V3Nb3Pt2 (space group R32, #155) (using the Ta3Nb3Pt2 cell parameters) was studied in r²SCAN, where its N(E) within ~0.2 eV of E_F equals 0.958 states/eV per atom, its spin polarisation in the vicinity of the Fermi level equals 42.00 % and its maximum site-projected spin moment equals 1.200 μ_B.
Within r²SCAN, CoSc2O (space group R-3m, #166) is found to have a N(E) within ~0.2 eV of E_F of 0.704 states/eV per atom and a mean Fermi speed of 2.940 10⁵ m/s.